DFT results

GGA-PBE run on MnAl3O6 [P-1] finished: unit cell volume = 203.6 Å³, number of formula units Z = 2
HISS run on η-Hf3N2 finished: unit cell volume (hexagonal axes, Z = 3) = 206.8 Å³
r2SCAN+rVV10 run on BaCdOSe [P63mc] finished: unit cell volume = 199.9 Å³, number of atoms in the cell = 8, volume per atom = 24.99 Å³
PBE+D3(BJ) run on Al3Ga3N4As2 [Amm2] finished: unit cell volume = 354.8 Å³, number of formula units Z = 2, volume per atom = 14.78 Å³
GGA-PBEsol run on Ba8Pd4Te3S [C2/m] finished: unit cell volume = 1171 Å³, number of formula units Z = 2
PET-OMat-S (machine-learned potential) run on Mg4SSe2Te [C222] finished: unit cell volume = 1325 Å³, number of formula units Z = 6
Stillinger-Weber (force field) run on CdHg4SSeTe3 [Cm] finished: unit cell volume = 612.5 Å³, number of formula units Z = 2
MACE-MPA-0 (machine-learned potential) run on Sn3GeO8 [Immm] finished: unit cell volume = 284.0 Å³, number of formula units Z = 2, volume per atom = 11.83 Å³